When amorphous Ta88Sc12 oxide is calculated with r²SCAN+rVV10 (remark: a learned potential made the glass), the vibrational entropy S_vib at 300 K is 2.42 k_B per atom and the zero-point vibrational energy is 71.8 meV atom⁻¹.
We ran r²SCAN+rVV10 on glassy Ti₁₇.₄La₉.₁Si₈.₄O₆₅.₂ (remark: a learned potential made the glass) and found that its vibrational entropy S_vib at 300 K is 2.21 k_B per atom and its zero-point vibrational energy is 77.2 meV atom⁻¹.
We ran r²SCAN+rVV10 on glassy Nb₁₁.₁Al₂.₂Te₁₈.₅O₆₈.₂ (remark: a learned potential made the glass) and found that its vibrational entropy S_vib at 300 K is 2.61 k_B per atom and its zero-point vibrational energy is 67.4 meV atom⁻¹.
We ran r²SCAN+rVV10 on glassy Si₃₅.₇Ba₂.₇O₃₇N₂₄.₇ (remark: a learned potential made the glass) and found that its vibrational entropy S_vib at 300 K is 1.56 k_B per atom and its zero-point vibrational energy is 105 meV atom⁻¹.
When glassy germanium-tellurium-selenium (36 at.% Ge, 32 at.% Te and 32 at.% Se) is calculated with r²SCAN+rVV10 (remark: a learned potential made the glass), the vibrational entropy S_vib at 300 K is 5.20 k_B per atom and the zero-point vibrational energy is 24.4 meV atom⁻¹.
When glassy Nb₁₉.₄Si₇.₄La₄O₆₉.₂ is calculated with r²SCAN+rVV10 (remark: a learned potential made the glass), the vibrational entropy S_vib at 300 K is 2.29 k_B per atom and the zero-point vibrational energy is 77.0 meV atom⁻¹.
We ran r²SCAN+rVV10 on glassy arsenic-tellurium-selenium-sulfur (30 at.% As, 26 at.% Te, 20 at.% Se and 24 at.% S) (remark: a learned potential made the glass) and found that its vibrational entropy S_vib at 300 K is 5.00 k_B per atom and its zero-point vibrational energy is 27.5 meV atom⁻¹.
We ran r²SCAN+rVV10 on glassy Zr₂₀.₉Si₉.₄Sr₄.₅O₆₅.₂ (remark: a learned potential made the glass) and found that its vibrational entropy S_vib at 300 K is 2.20 k_B per atom and its zero-point vibrational energy is 76.3 meV atom⁻¹.
When glassy germanium-antimony-tellurium-selenium (35 at.% Ge, 14 at.% Sb, 22 at.% Te and 29 at.% Se) is calculated with r²SCAN+rVV10 (remark: a learned potential made the glass), the vibrational entropy S_vib at 300 K is 5.27 k_B per atom and the zero-point vibrational energy is 22.7 meV atom⁻¹.
We ran r²SCAN on melt-quenched amorphous iron-cobalt-boron (76 at.% Fe, 12 at.% Co and 12 at.% B) (remark: a learned potential made the glass) and found that its vibrational entropy S_vib at 300 K is 3.24 k_B per atom and its zero-point vibrational energy is 43.6 meV atom⁻¹.
We ran r²SCAN+rVV10 on amorphous Hf87Lu13 oxide (remark: a learned potential made the glass) and found that its vibrational entropy S_vib at 300 K is 2.51 k_B per atom and its zero-point vibrational energy is 66.3 meV atom⁻¹.
We ran r²SCAN+rVV10 on glassy SiO₂ (remark: a learned potential made the glass) and found that its vibrational entropy S_vib at 300 K is 1.66 k_B per atom and its zero-point vibrational energy is 105 meV atom⁻¹.